With DFT (r2SCAN), we obtain for LaSb3S6 [P21/c] a cell volume V (Z = 4) of 1027 Å³ and a volume per atom of 25.67 Å³.
Calculations on NbPt$_3$ [Pm$\bar{3}$m] with MACE-MPA-0 (machine-learned potential) yield a conventional cell volume of 63.92 Å³, a number of atoms in the cell of 4 and a volume per atom of 15.98 Å³.
With r2SCAN+D3(BJ)-ATM, we obtain for Ca$_3$MgRh$_4$N$_4$ [I4/mmm] a unit cell volume (24 atoms) of 358.2 Å³.
Calculations on Fe$_3$PdAs$_8$ [P2/m] with DFT (r2SCAN) yield a volume of the unit cell of 193.2 Å³, a number of atoms in the cell of 12 and a volume per atom of 16.10 Å³.
With rev-vdW-DF2, we obtain for BaZnOSe [R3m] a unit cell volume (hexagonal axes, Z = 3) of 279.1 Å³.
With BLYP, we obtain for Ni$_4$AuCuSn$_2$ [R$\bar{3}$m] a unit cell volume (hexagonal axes) of 365.0 Å³, a number of atoms in the cell of 24 and a volume per atom of 15.21 Å³.
Calculations on MnP-type PtSi with revPBE+D3 yield a volume of the conventional unit cell (Z = 4) of 116.5 Å³.
Calculations on In$_2$NAs [P3m1] with SevenNet-l3i5 (machine-learned potential) yield a unit cell volume of 180.1 Å³, a number of formula units Z of 2 and a volume per atom of 22.51 Å³.